DFT results

1. Zr5Sn3S (P63/mcm): r2SCAN plasma energy 2.43 eV, RMS Fermi velocity 3.46 ×10⁵ m/s, ρ·λ 32.1 ×10⁻¹⁶ Ω m², lowest plasma frequency ωp 2.02 eV, ħω_p (max) 3.10 eV, product of bulk resistivity and mean free path (ρ0λ) along the optimal axis 20.6 ×10⁻¹⁶ Ω m²
2. tetragonal Hf₂ZrNbO (P4/mmm): r2SCAN plasma energy 4.63 eV, RMS Fermi velocity 5.32 ×10⁵ m/s, ρ·λ 12.7 ×10⁻¹⁶ Ω m², lowest plasma frequency ωp 4.55 eV, ħω_p (max) 4.67 eV, product of bulk resistivity and mean free path (ρ0λ) along the optimal axis 12.6 ×10⁻¹⁶ Ω m²